{"compound": "SnAu2RaS4", "space_group": "Pban", "method": "DFT-r2SCAN", "total magnetic moment [μB/formula unit]": 0.00}
{"compound": "Li4Mn3FeB4O12", "space_group": "P1", "method": "r²SCAN+U", "total magnetic moment [μB/formula unit]": 0.00}
{"compound": "Li2ZnS2", "space_group": "P-4m2", "method": "r²SCAN+rVV10", "magnetic moment [μB/formula unit]": 0.00}
{"compound": "EuAuAl", "space_group": "Pnma", "method": "DFT-r2SCAN", "net moment [μB/formula unit]": 7.1}
{"compound": "SnZr2O6", "space_group": "P312", "method": "DFT-r2SCAN", "total magnetic moment [μB per formula unit]": 0.00}
{"compound": "SnAl4Ba4Si3", "space_group": "P-6m2", "method": "r²SCAN+rVV10", "M_tot per f.u. [μ_B]": 0.00}
{"compound": "MoCe2O6", "space_group": "I-42m", "method": "rMS-RPBEl", "remark": "another spin order may be lower", "magnetic moment per formula unit [μB]": 2.00}
{"compound": "Pb2BaF6", "space_group": "I4/mmm", "method": "r²SCAN+rVV10", "total spin moment [μB per formula unit]": 0.00}
{"compound": "HfCu2Ba2S5", "space_group": "C2/m", "method": "DFT-HSE06", "total magnetic moment [μB per formula unit]": 0.00}
{"compound": "MnCd4Se5", "space_group": "R3m", "method": "DFT-r2SCAN", "remark": "another spin order may be lower", "magnetic moment per formula unit [μB]": 5.0}
{"compound": "CrLiO3F", "space_group": "P63mc", "method": "r²SCAN+rVV10", "total spin moment [μB/formula unit]": 0.00}
{"compound": "Zn2PtNi5", "space_group": "I4/mmm", "method": "DFT-r2SCAN", "total magnetic moment per formula unit [μB]": 2.82}
{"compound": "FeB-type ThSi", "method": "DFT-r2SCAN", "total moment μ_tot [μB per formula unit]": 0.00}
{"compound": "La8Ga2Ti2O19", "space_group": "Pm", "method": "DFT-r2SCAN", "magnetic moment [μB per formula unit]": 0.00}
{"compound": "CrInSe3", "space_group": "P21/m", "method": "r²SCAN+rVV10", "net moment [μB/formula unit]": 0.00}
{"compound": "AlNi3Ag3", "space_group": "R3m", "method": "vdW-DF2", "magnetic moment per formula unit [μB]": 0.20}
{"compound": "Zr4BN3", "space_group": "Pm-3m", "method": "DFT-r2SCAN", "magnetic moment [μB/formula unit]": 0.00}
{"compound": "PdNiCo8Fe3", "space_group": "Cm", "method": "DFT-PBEsol", "remark": "another spin order may be lower", "magnetic moment [μB per formula unit]": 21.64}
{"compound": "Nb2CoO6", "space_group": "C2/m", "method": "LDA+U", "remark": "other calculations of this phase find no net moment", "net moment per formula unit [μB]": 3.00}
{"compound": "AuAgRa", "space_group": "Pmmm", "method": "DFT-r2SCAN", "total spin moment per formula unit [μB]": 0.00}
{"compound": "Ga2ZnAs2PH3S", "space_group": "Cmc21", "method": "DFT-HSE06", "total moment μ_tot [μB per formula unit]": 0.00}
{"compound": "NiO", "space_group": "R-3m", "method": "r²SCAN+U", "total magnetic moment [μB/formula unit]": 0.00}
{"compound": "RhNi2LiO4", "space_group": "Cmmm", "method": "r²SCAN+U", "net moment [μB/formula unit]": 0.00}
{"compound": "Ge2IrReS2", "space_group": "Pm", "method": "r²SCAN+rVV10", "total magnetic moment per formula unit [μB]": 0.00}
{"compound": "K3EuP2O8", "space_group": "P21/m", "method": "DFT-r2SCAN", "total magnetic moment [μB per formula unit]": 6.00}
{"compound": "WRbF7", "space_group": "R3m", "method": "DFT-PBE", "magnetic moment [μB per formula unit]": 0.00}
{"compound": "Cr2VNb4N7", "space_group": "C2/m", "method": "vdW-DF-cx", "remark": "doubtful; another spin order may be lower", "total spin moment [μB per formula unit]": 3.08}
{"compound": "AlMnLa2S6", "space_group": "P4/mmm", "method": "DFT-PBE", "remark": "doubtful; another spin order may be lower", "magnetic moment [μB per formula unit]": 3.76}
{"compound": "Co2HfB2", "space_group": "I4/mmm", "method": "DFT-r2SCAN", "total spin moment [μB per formula unit]": 0.00}
{"compound": "MgZn2Be2Te5", "space_group": "C2", "method": "r²SCAN+rVV10", "total spin moment [μB per formula unit]": 0.00}
{"compound": "VKBr2F2", "space_group": "P4/mmm", "method": "r²SCAN+U+rVV10", "total magnetic moment [μB/formula unit]": 0.00}
{"compound": "Al3NiTe4Br4", "space_group": "P1", "method": "HSE06+D3(BJ)", "remark": "another spin order may be lower", "net moment [μB/formula unit]": 1.00}